Computed values

tetragonal AlB₂P₂As (space group I4̄m2) by GGA-PBE → unit-cell volume 184.0 Å³, number of atoms in the cell 12
Nb11Ta (space group Cmmm) by HSE06 → conventional cell volume (Z = 2) 428.4 Å³
tetragonal CaAg₂Se₄ (space group I4₁/a) by BEEF-vdW (remark: doubtful: it relaxed to a cell whose proportions differ from the given one's by over 8%) → conventional cell volume 747.2 Å³, number of atoms in the cell 28
tetragonal CdZn₂S₂Se (space group I4̄m2) by GGA-PBEsol → unit cell volume 263.9 Å³, number of atoms in the cell 12, volume per atom 21.99 Å³
rhombohedral Ga₄AlAsN₆ (space group R3) by r2SCAN+rVV10 → unit cell volume (hexagonal axes) 423.2 Å³, number of formula units Z 3
RTP (RbTiO(PO₄)) by GGA-PBEsol → unit-cell volume (64 atoms) 890.9 Å³, volume per atom 13.92 Å³
FeTaO4 (space group C2/m) by r²SCAN → cell volume (Z = 4) 307.9 Å³
trigonal ordered Ge₀.₂₅Si₀.₇₅O₂ (space group P3) by GGA-PBEsol → cell volume V 194.7 Å³, number of atoms in the cell 12
tetragonal CuGeP₂ (space group I4̄2d) by r²SCAN → volume of the conventional unit cell 297.3 Å³, number of atoms in the cell 16
orthorhombic MnZr₂₃N₁₂ (space group Pmm2) by r²SCAN → cell volume V (Z = 1) 575.3 Å³
Co4Ag (space group R-3m) by GGA-PBEsol → unit cell volume (hexagonal axes, Z = 3) 177.0 Å³
GaInS2 (space group R-3m) by HSE06 → unit-cell volume (hexagonal axes) 251.8 Å³, number of formula units Z 3
Cs2CdSn3Se8 (space group P212121) by optB88-vdW → volume of the unit cell 1901 Å³, number of atoms in the cell 56, volume per atom 33.95 Å³
tetragonal ZrNi₂Cu (space group I4/mmm) by EAM (force field) → unit cell volume 105.1 Å³, number of formula units Z 2
monoclinic BaSbAs (space group P2₁/m) by r2SCAN+SOC → conventional cell volume (Z = 2) 197.2 Å³
Zr2HfC3 (space group P-3m1) by MACE-MPA-0 (machine-learned potential) → cell volume V 78.07 Å³, number of formula units Z 1
Sn3PtS4Se2Te2 (space group P1) by r2SCAN+D3(BJ) → cell volume (Z = 1) 299.7 Å³
rhombohedral Cu₃TaSeS₃ (space group R3m) by GGA-PBEsol → unit cell volume (hexagonal axes, 24 atoms) 488.4 Å³, volume per atom 20.35 Å³
InGa2P3 (space group I-4m2) by GFN1-xTB (tight binding) → volume of the unit cell 281.1 Å³, number of formula units Z 2
Na2Ni3Se4 (space group Fmmm) by r²SCAN → conventional cell volume (36 atoms) 732.6 Å³
monoclinic LaCuMo₂O₈ (space group C2) by r²SCAN → volume of the conventional unit cell 323.8 Å³, number of atoms in the cell 24
tetragonal Cu₈Ga (space group I4/mmm) by HSE06 → volume of the unit cell (18 atoms) 220.8 Å³, volume per atom 12.26 Å³
orthorhombic ScGa₂N₃ (space group Imm2) by r²SCAN → cell volume 148.3 Å³, number of formula units Z 2
cubic VGaF₃ (space group Pm3̄m) by HSE06 → cell volume 71.24 Å³, number of atoms in the cell 5
monoclinic CsZnAlP₂ (space group C2/m) by GGA-PBEsol → cell volume V 503.8 Å³, number of atoms in the cell 20
orthorhombic RaBiO₂Br (space group Cmcm) by r2SCAN+rVV10 → cell volume (Z = 4) 479.6 Å³
Hg3CdS2Se2 (space group Cmm2) by PET-MAD-S 1.6 (machine-learned potential) → volume of the conventional unit cell 443.6 Å³, number of formula units Z 2, volume per atom 27.72 Å³
tetragonal PbTiO₂S (space group P4/mmm) by GGA-PBE → unit cell volume (5 atoms) 78.56 Å³
tetragonal Pb₃Hf₂SnO₉ (space group P4/mmm) by r²SCAN → unit cell volume (15 atoms) 207.7 Å³
trigonal HfSSe (space group P3m1) by PET-OMat-S+D3(BJ) (machine-learned potential) → unit-cell volume (Z = 1) 68.85 Å³, volume per atom 22.95 Å³
monoclinic WO2 (space group P21/c) by r²SCAN → unit cell volume 133.1 Å³, number of formula units Z 4, volume per atom 11.09 Å³
orthorhombic Na₂PdP (space group Cmcm) by r²SCAN → unit cell volume (16 atoms) 323.8 Å³, volume per atom 20.24 Å³